DFT results

At the the RPA on the spins' coupling (on r2SCAN+U's orbitals) level, β-Ni(OH)2 (remark: too small to rank the orders) shows a lead of parallel spins by the RPA of -1 meV per magnetic atom.
According to the RPA on the spins' coupling (on r2SCAN+U's orbitals), Re(NH3)2O(OH)2·2H2O [No. 14] has a lead of parallel spins by the RPA of -578 meV per magnetic atom and a coupling across one anion by the RPA of -288.9 meV.